{"formula": "Ba2GaSn6", "sg": "Fm-3m", "xc": "r2SCAN", "energy above the ground-state hull [meV/atom]": 125, "cohesive energy [eV/atom]": 3.29, "D(EF) [per eV per atom]": 0.40, "unenhanced Sommerfeld coefficient γ [mJ/(mol K²)]": 8.46, "volumetric mass density [g cm⁻³]": 6.24, "energy of formation including the spin-orbit interaction [eV/atom]": -0.353}
{"formula": "ordered Ga0.5Al0.5As", "sg": "Pmm2, orthorhombic", "xc": "r2SCAN", "lowest optical phonon frequency at Γ (imaginary shown as negative) [cm-1]": 59.61, "direction-averaged CLTE at 300 K [ppm/K]": 5.053, "Grüneisen constant γ at 300 K": 0.691, "isobaric heat capacity Cp at T = 300 K [J/(mol K)]": 45.24, "S(298.15 K) [J/(mol K)]": 59.22}
{"formula": "CaPbSSe", "sg": "R3m, rhombohedral", "xc": "PBEsol", "lowest optical phonon frequency at Γ (imaginary shown as negative) [cm-1]": 69.30, "direction-averaged CLTE at 300 K [ppm/K]": 15.67, "linear thermal expansivity normal to the c-axis at 300 K [ppm/K]": 16.93, "linear thermal expansivity along c at 300 K [ppm/K]": 13.14, "Grüneisen constant γ at 300 K": 1.700, "isobaric heat capacity Cp at T = 300 K [J/(mol K)]": 98.12}
{"formula": "La2Rh4GeP3", "sg": "P-4m2, tetragonal", "xc": "r2SCAN", "energy above the ground-state hull [meV/atom]": 36, "cohesive energy [eV/atom]": 5.50, "D(EF) [per eV per atom]": 0.59, "unenhanced Sommerfeld coefficient γ [mJ/(mol K²)]": 13.8, "volumetric mass density [g cm⁻³]": 8.20}
{"formula": "Ti3Pd12Zn", "sg": "P4/mmm", "xc": "r2SCAN", "energy above the ground-state hull [meV/atom]": 0.0, "cohesive energy [eV/atom]": 4.65, "D(EF) [per eV per atom]": 0.44, "unenhanced Sommerfeld coefficient γ [mJ/(mol K²)]": 16.6, "volumetric mass density [g cm⁻³]": 10.48}
{"formula": "Ca2RhHfO6", "sg": "P21/c", "xc": "r2SCAN", "vibrational contribution to the entropy at 50 K [J/(mol K)]": 9, "vibrational contribution to the entropy at 100 K [J/(mol K)]": 45, "vibrational contribution to the entropy at 200 K [J/(mol K)]": 129, "vibrational contribution to the entropy at 298 K [J/(mol K)]": 202, "vibrational contribution to the entropy at 600 K [J/(mol K)]": 355, "vibrational contribution to the entropy at 1000 K [J/(mol K)]": 478}
{"formula": "Pd2In3 with 2 of 8 Pd atoms replaced by Co", "xc": "r2SCAN", "remark": "it fails the test of stability", "relative volume change upon formation from the pure elements [%]": -8.72, "ΔHf [eV/atom]": -0.3919, "energy above the convex hull of competing phases [eV/atom]": 0.0548}
{"formula": "CaNi2Sb2", "sg": "I4/mmm", "xc": "r2SCAN", "energy above the ground-state hull [meV/atom]": 35, "cohesive energy [eV/atom]": 3.81, "D(EF) [per eV per atom]": 0.45, "unenhanced Sommerfeld coefficient γ [mJ/(mol K²)]": 5.25, "volumetric mass density [g cm⁻³]": 6.60, "energy of formation including the spin-orbit interaction [eV/atom]": -0.512}